DFT results

## Fe₂SbSe₃ (Pm, No. 6)
DFT-r2SCAN results
modulus of elasticity in shear: 36.4 GPa
modulus of elasticity in tension: 88.3 GPa
Poisson's ratio: 0.21
ρ_calc: 6.42 g/cm3
bulk modulus (K): 49.5 GPa
A^U: 0.50

## Pm-3m ScPt3(100) on Fm-3m NaCl(100), fit 2
r2SCAN+rVV10 results
remark: this method failed a lab check: work of separation
work of separation W_sep: 0.556 J m-2

## fluorite-type iron disilicide
DFT-r2SCAN results
single-crystal elastic constant C11: 179 GPa
single-crystal elastic constant C12: 135 GPa
single-crystal elastic constant C44: 51.4 GPa

## Sb(0001) deposited on Al₂O₃(0001) (corundum structure)
r2SCAN+rVV10 with HSE06 band edges results
n-type Schottky barrier height: 5.03 eV